Calculated properties

Sc8NSe4S3 in R-3m, #166
functional: DFT-r2SCAN
electrons per atom (filled shells, Sc 3d): 1.8
band centre from the Fermi level (filled shells, Sc 3d): -3.10 eV
electrons per atom (filled shells, N 2p): 4.3
band centre from the Fermi level (filled shells, N 2p): -4.48 eV
electrons per atom (filled shells, Se 4p): 4.8
band centre from the Fermi level (filled shells, Se 4p): -4.65 eV